Computed values

CuBaSiTe₃ (Pc); r2SCANh; magnetic moment 0.00 μB/formula unit
HfLuN₂ (R3̄m); r²SCAN; magnetic moment 0.00 μB/formula unit
NaC8 (P6/mmm); r²SCAN; magnetic moment 0.00 μB/formula unit
LiPbVO4 (Fdd2); r²SCAN; magnetic moment 0.00 μB/formula unit
KN₂O₅F (Amm2); r²SCAN; magnetic moment 0.00 μB/formula unit
IrRuFeGe (P2₁/m); r²SCAN; magnetic moment 0.00 μB/formula unit
K₄Ca₃C₅O₁₅ (P6̄2m); r²SCAN; magnetic moment 0.00 μB/formula unit
Al₈Rh₂Eu₂SiGe₃ (I4mm); r²SCAN (remark: another spin order may be lower); magnetic moment 13.8 μB/formula unit
CuBa₃Li₂As₃ (P3m1); r²SCAN; magnetic moment 0.00 μB/formula unit
FeCrTe₂ (P3̄m1); AM05 (remark: another spin order may be lower); magnetic moment 4.00 μB/formula unit
CaNi5 (F-43m); r²SCAN; magnetic moment 3.13 μB/formula unit
MoSbSe₂ (P3m1); r2SCAN+rVV10; magnetic moment 0.00 μB/formula unit
Ta7Nb12N20 (P63/mmc); r²SCAN; magnetic moment 0.00 μB/formula unit
RuZrSrBaO₆ (Cm); r²SCAN (remark: another spin order may be lower); magnetic moment 2.00 μB/formula unit
Ni₂EuP₂ (I4/mmm); r²SCAN; magnetic moment 0.00 μB/formula unit
SrTa4O11 (P6322); r²SCAN; magnetic moment 0.00 μB/formula unit
PdCs₂Cl₂F₄ (I4/mmm); r²SCAN; magnetic moment 0.00 μB/formula unit
SnV₂HfS₈ (P2/m); optB86b-vdW (remark: another spin order may be lower); magnetic moment 1.75 μB/formula unit
YIF₈ (P1̄); r2SCAN+rVV10; magnetic moment 0.00 μB/formula unit
CaV3Sb4 (Fmmm); r²SCAN; magnetic moment 0.00 μB/formula unit
NiFe₅ (P6̄m2); LDA; magnetic moment 0.00 μB/formula unit
Sn₆InBiTe₈ (Pm); r²SCAN; magnetic moment 0.00 μB/formula unit
Bi₄Sc₅Te (I4/m); r2SCAN+rVV10; magnetic moment 0.00 μB/formula unit
Mn₂Te₂Se (P6₃/mmc); r2SCAN+rVV10; magnetic moment 8.0 μB/formula unit